We ran MS-PBEl on Ti3Mo4 in I4/mmm ((001) biaxial strain, ε = -1.6%) and found that its N(E) within ~0.2 eV of EF is 0.996 states/eV per atom.